Calculated properties

rhombohedral Mn₄As₂Te [R3̄m] by r2SCAN+rVV10 -> unit-cell volume (hexagonal axes, 21 atoms) 417.3 Å³
bcc columbium by r2SCAN -> cell volume V (2 atoms) 36.08 Å³
monoclinic BiSbSe₃ [Cm] by PBE+D3(BJ) -> unit-cell volume (Z = 6) 818.2 Å³
orthorhombic Cu₃SbSe₃ [Pnma] by BLYP -> unit cell volume (28 atoms) 660.8 Å³
orthorhombic GeS [Pnma] by rev-vdW-DF2 -> cell volume (Z = 4) 167.4 Å³
orthorhombic Ni₃Bi₂ [Ibam] by r2SCAN -> cell volume V (Z = 4) 392.8 Å³
tetragonal MgBe₂WN₄ [I4̄2m] by r2SCAN+rVV10 -> volume of the conventional unit cell (16 atoms) 162.4 Å³, volume per atom 10.15 Å³
orthorhombic Hg₃Se₂Te [Imm2] by LDA -> unit cell volume (Z = 2) 359.7 Å³, volume per atom 29.98 Å³